Q: What does r2SCAN meta-GGA give for CaYPt2 in Pmn21?
A: The interband imaginary permittivity ε″ at 0.5 eV is 37, the interband imaginary permittivity ε″ at 0.75 eV is 25, the interband imaginary permittivity ε″ at 1 eV is 25, the interband imaginary permittivity ε″ at 1.25 eV is 21, the interband imaginary permittivity ε″ at 1.5 eV is 20 and the interband imaginary permittivity ε″ at 2 eV is 19.

Task: estimate the r2SCAN meta-GGA result for YAg4Ga2 in Cmmm.
Answer: interband imaginary permittivity ε″ at 0.5 eV 77, interband imaginary permittivity ε″ at 0.75 eV 45, interband imaginary permittivity ε″ at 1 eV 25, interband imaginary permittivity ε″ at 1.25 eV 18, interband imaginary permittivity ε″ at 1.5 eV 14 and interband imaginary permittivity ε″ at 2 eV 11

Q: What does r2SCAN meta-GGA give for Mg3Rh4Sb in R-3m?
A: The interband imaginary permittivity ε″ at 3 eV is 10 and the interband imaginary permittivity ε″ at 5 eV is 7.6.

Task: estimate the r2SCAN meta-GGA result for Ca3MgPd3 in Cmcm.
Answer: interband imaginary permittivity ε″ at 3 eV 6.2 and interband imaginary permittivity ε″ at 5 eV 4.1